Computed values

According to DFT-r2SCAN, F<sub>5</sub>K<sub>4</sub>Tl in Immm, orthorhombic has an electron effective mass of 0.95 m_e. According to r2SCAN+D3(BJ), C<sub>4</sub>O<sub>2</sub>Se<sub>4</sub> in P2<sub>1</sub>/c, monoclinic ((010) in-plane biaxial strain of +1.5%) has an electron effective mass of 2.26 m_e. According to DFT-r2SCAN, Li4GaRh3O8 in R-3m has an electron effective mass of 1.20 m_e. According to OFR2, AlInN<sub>3</sub>Sc in P3m1, trigonal has an electron effective mass of 0.55 m_e. According to DFT-r2SCAN, Pb<sub>3</sub>Se<sub>2</sub>Sn<sub>2</sub>Te<sub>3</sub> in R3m, rhombohedral has an electron effective mass of 0.15 m_e. At the DFT-r2SCAN level, Ge<sub>3</sub>H<sub>2</sub>K<sub>3</sub>O<sub>10</sub>Tb in Pnma, orthorhombic shows an electron effective mass of 0.48 m_e. At the r2SCAN+rVV10 level, Cs<sub>3</sub>Sc<sub>2</sub>Te<sub>6</sub>Y in C2/m, monoclinic shows an electron effective mass of 0.58 m_e. According to r2SCAN+rVV10, PTO in P2<sub>1</sub>/m, monoclinic has an electron effective mass of 1.80 m_e. Experiment gives HgSe (zinc blende, F-43m) at ambient pressure an electron mass of 0.03 m_e. According to r2SCAN+D3(BJ), cinnabar-type mercury selenide (at p = 2 GPa) has an electron effective mass of 0.60 m_e. According to PBEsol+D3(BJ), Ga<sub>3</sub>SSe<sub>2</sub> in P3m1, trigonal ((0001) in-plane biaxial strain of -1.5%) has an electron effective mass of 0.42 m_e. At the r2SCAN+D3(BJ)-ATM level, Ga<sub>3</sub>InO<sub>8</sub>Zn<sub>2</sub> in R-3m, rhombohedral shows an electron effective mass of 0.25 m_e. At the DFT (LDA) level, Na2TlInCl4 in P2/m (remark: doubtful) shows an electron effective mass of 0.60 m_e. According to r2SCAN+U, F<sub>12</sub>K<sub>2</sub>SrV<sub>3</sub> in C2/m, monoclinic has an electron effective mass of 14.00 m_e. At the MGGAC level, Ce2N2S in P-3m1 shows an electron effective mass of 3.42 m_e. According to DFT-r2SCAN, PdPtS2 in Pmna has an electron effective mass of 0.86 m_e. At the r2SCAN+rVV10 level, C14H15Cl2N3Zn in P-1 shows an electron effective mass of 7.30 m_e. At the r2SCAN+rVV10 level, CaI<sub>6</sub>Pu in R-3, rhombohedral shows an electron effective mass of 5.80 m_e. At the DFT-r2SCAN level, Al<sub>2</sub>H<sub>3</sub>Rb<sub>3</sub>Sb<sub>3</sub>Sc in R3, rhombohedral shows an electron effective mass of 0.73 m_e. At the DFT-r2SCAN level, C<sub>6</sub>FeFr<sub>2</sub>MgN<sub>6</sub> in Fm-3m, cubic shows an electron effective mass of 2.60 m_e. According to mTASK, Sn2GeSiO8 in C2/m has an electron effective mass of 0.28 m_e. According to DFT-HSE06, thortveitite (scandium disilicate) (at p = 2.5 GPa) has an electron effective mass of 1.75 m_e. According to DFT-PBEsol, Tl2HfCl4Br2 in C2/m (remark: doubtful: two programs disagree under PBEsol) has an electron effective mass of 1.58 m_e. According to DFT-r2SCAN, Cs<sub>3</sub>H<sub>5</sub>Mg in I4/mcm, tetragonal has an electron effective mass of 0.90 m_e. In the lab, CdAs2 (I4122) shows an electron mass of 0.2 m_e. According to DFT-PBEsol, cadmium diarsenide in Pna2<sub>1</sub>, orthorhombic has an electron effective mass of 0.16 m_e. According to DFT-PBEsol, AgCu<sub>2</sub>Li<sub>3</sub>P<sub>2</sub>S<sub>8</sub> in C2, monoclinic (remark: doubtful) has an electron effective mass of 1.19 m_e. According to r2SCAN+D3(BJ), C20H16Br2 in P-1 has an electron effective mass of 1.53 m_e. At the DFT-PBEsol level, GdCuSTe in R-3m (remark: doubtful) shows an electron effective mass of 7.46 m_e. According to r2SCAN+U, VSb4O12 in P1 has an electron effective mass of 2.80 m_e. According to r2SCAN+U, Fe<sub>4</sub>LuO<sub>7</sub>Ra in P1, triclinic has an electron effective mass of 32.00 m_e. At the optB88-vdW level, COTe in R3m, rhombohedral (+2% uniaxial deformation along [11-20], cell otherwise fixed) (remark: doubtful) shows an electron effective mass of 1.04 m_e. According to DFT-HSE06, Be<sub>2</sub>CdHgS<sub>4</sub> in I-42m, tetragonal has an electron effective mass of 0.23 m_e. At the r2SCAN+rVV10 level, LiSe<sub>6</sub>Te<sub>2</sub>Tl<sub>3</sub> in C2/m, monoclinic shows an electron effective mass of 0.15 m_e.